Calculated properties

compound	symmetry	functional	result
BaSbTe2F	P4/mmm	r2SCAN	unit cell volume (5 atoms) 158.0 Å³
Sr2GaAuN	P4/mmm	r2SCAN	unit cell volume (Z = 1) 112.7 Å³
Ni5P	Cmcm	PBE	unit cell volume 263.5 Å³; number of formula units Z 4; volume per atom 10.98 Å³
Sr3Mn2FeO9	P-3m1	r2SCAN+U	unit cell volume (Z = 1) 171.6 Å³
B2 VRu	-	PBEsol	unit cell volume (2 atoms) 26.22 Å³; volume per atom 13.11 Å³
Ag2Be2SnS5	Cc	r2SCAN+rVV10	unit cell volume (Z = 4) 769.6 Å³
Cs2Co3S4	Ibam	r2SCAN	unit cell volume (Z = 4) 884.2 Å³
SrMgSn2Se4	Cmmm	PBEsol	unit cell volume 410.8 Å³; number of formula units Z 2
SrBi2HfO6	R3	MACE-MPA-0 (machine-learned potential)	unit cell volume (hexagonal axes, Z = 3) 482.8 Å³
Ca2Hf3O8	C2/m	r2SCAN	unit cell volume 366.1 Å³; number of formula units Z 2
Nb3Ru5Co4	Pmmm	optB86b-vdW	unit cell volume (12 atoms) 160.8 Å³
bcc Sn	-	r2SCAN	unit cell volume (2 atoms) 53.73 Å³
YTaIr2Sb2	Pmm2	r2SCAN	unit cell volume 387.7 Å³; number of formula units Z 3
NaCl	P63/mmc	r2SCAN	unit cell volume 107.6 Å³; number of formula units Z 2
Sr4MnO5	P-1	r2SCAN+U	unit cell volume (Z = 2) 319.6 Å³
InCl	I-42m	r2SCAN+rVV10	unit cell volume 448.3 Å³; number of formula units Z 8; volume per atom 28.02 Å³
Nb4Ru8Li3In	Pm-3m	optPBE-vdW	unit cell volume 238.8 Å³; number of formula units Z 1
ZrMoTi2O8	C222	PBE	unit cell volume 306.5 Å³; number of atoms in the cell 24
K3RbCdAs2	R3m	r2SCAN+D3(BJ)-ATM	unit cell volume (hexagonal axes) 812.3 Å³; number of atoms in the cell 21
Sc3Te4	C2/m	r2SCAN	unit cell volume (Z = 2) 405.8 Å³
Hg3S2Se	C2	HSE06+D3(BJ)	unit cell volume (Z = 2) 283.5 Å³; volume per atom 23.63 Å³
BaCu3Ge2	C2/m	r2SCAN	unit cell volume (Z = 4) 457.0 Å³
CaZn5As4	P-3m1	LDA	unit cell volume (10 atoms) 184.4 Å³
Eu2VI4Br2	C2/m	PBE	unit cell volume 772.2 Å³; number of atoms in the cell 18; volume per atom 42.90 Å³
TiS2I2	P-1	HSE06+D3	unit cell volume (Z = 2) 288.6 Å³
AgBiO3	Pn-3	r2SCAN	unit cell volume (Z = 12) 921.0 Å³; volume per atom 15.35 Å³
Ba2SrAg3P3	P3m1	HSEsol	unit cell volume (Z = 1) 219.0 Å³
Ti3AgN	P63/mmc	PBEsol	unit cell volume 139.0 Å³; number of atoms in the cell 10
In2TeS	R3m	PET-MAD-S 1.6+D3(BJ) (machine-learned potential)	unit cell volume (hexagonal axes) 367.8 Å³; number of formula units Z 3; volume per atom 30.65 Å³
Ga6Ge5	R-3c	r2SCAN	unit cell volume (hexagonal axes, 66 atoms) 1331 Å³
PdAu2Cl4	P-1	r2SCAN+rVV10	unit cell volume (7 atoms) 162.3 Å³; volume per atom 23.18 Å³
TaGeSi	Cmmm	MS0	unit cell volume 182.0 Å³; number of atoms in the cell 12